First-principles data

MACE-MPA-0 (machine-learned potential) predicts that ScAgSSe [Cm] has a wavenumber of the lowest-lying optical phonon at the Brillouin zone centre (negative if imaginary) of 58.20 cm-1.
GGA-PBEsol predicts that Co₂AlSi [No. 225] (under biaxial strain of -0.8% in the (110) plane) has a wavenumber of the lowest-lying optical phonon at the Brillouin zone centre (negative if imaginary) of 236.6 cm-1.